compound, symmetry, case, theory, remark, result
Li2CaGeO4, #121, V_Ge, hybrid DFT (HSE06), further charges may be stable, transition level ε(+/2+) measured from the VBM 1.99 eV; transition level ε(+/2+) measured down from the CBM 4.19 eV; transition level ε(0/+) measured from the VBM 2.15 eV; transition level ε(0/+) measured down from the CBM 4.02 eV
lutetium aluminum oxide LuAlO3, #167, -, hybrid DFT (HSE06), -, calculated band gap 6.97 eV
wurtzite-derived Mg2SbN3, -, vanadium substituting for Mg, r²SCAN with HSE06 band edges, further charges may be stable, number of singly occupied orbitals in the +3 charge state 0.00; number of singly occupied orbitals in the +2 charge state 1; number of singly occupied orbitals in the +1 charge state 2
tin selenide SnSe5, #12, -, r²SCAN+rVV10, -, Vzz at the Sn nucleus -0.50 ×10²¹ V/m²; EFG asymmetry parameter η at the Sn site 0.62
C9H9Br3, #2, -, r²SCAN+rVV10, -, electron density-of-states effective mass 0.99 mₑ; effective density of states in the conduction band at 300 K 2.5e+19 cm⁻³; energy offset of the second conduction band from the first 0.03 eV; hole effective mass 5.8 mₑ; valence-band density-of-states effective mass 8.4 mₑ; effective density of states at the valence band edge at 300 K 6.1e+20 cm⁻³
HfMo2O8, P-3m1, electrons, r²SCAN + SOC, -, "(PF/τ)_max (300 K, abs(S) ≥ 100 μV/K) 9.0 ×10¹⁰ W/(m K² s)"
sodium nickel rhodium selenide Na2NiRh2Se6, #12, -, r²SCAN shifted to the HSE06 gap, -, calculated onset–gap separation (E_onset − E_gap) 0.29 eV; direct absorption onset at α = 10 μm⁻¹ 1.25 eV; α at 589 nm (direct transitions only) 23 per μm; ideal solar conversion efficiency of a 0.5 micron thick PV cell without phonon-assisted absorption 21.6 %
RuSi2, Cmce, (110) surface, DFT (PBEsol), -, work function 4.90 eV
C13H14CdCl2N2, #13, -, r²SCAN+rVV10, -, electron effective mass along b 0.81 mₑ; me* (12° from [001]) 1.6 mₑ; effective electron mass at 12° to the a* axis 3.5 mₑ
Er2MgCu2, P4/mbm, (201) surface, "PET-MAD, on structures that it relaxed and DFT didn't", "on (201), O next to Er and Mg, H to Cu and Er", "H2O dissociation final-state energy EFS (adjacent fragments, ML potential energies and geometries) -2.98 eV"
ordered MgSe0.5Te0.5, #156, at a pressure of 1.5 GPa, DFT (PBEsol), -, average volume per atom 28.6 A^3/atom
Ta17SbN30, #38, -, DFT (r2SCAN), -, ρ_calc 9.74 g/cm3; energy above the convex hull of competing phases 41 meV per atom; atomization energy per atom 7.03 eV per atom
niobium sulfide Nb5S8, #12, -, r²SCAN+rVV10, -, magnetic moment 0.00 Bohr magnetons per atom
Cu2AlBS4, I-4, F on S's site, hybrid DFT (HSE06), further charges may be stable, transition level ε(-/+) measured from the VBM 2.04 eV; transition level ε(-/+) measured down from the CBM 0.96 eV
SrPbTe2, P4/mmm, -, r²SCAN+rVV10, -, convex hull distance ΔE_hull 8 meV per atom; atomization energy per atom 3.77 eV per atom; ρ_calc 6.40 g/cm3; formation enthalpy with spin-orbit coupling -1.205 eV per atom
hafnium vanadium telluride HfVTe4, #10, -, r²SCAN+rVV10, -, occupied Te 5p band centre relative to EF -2.59 eV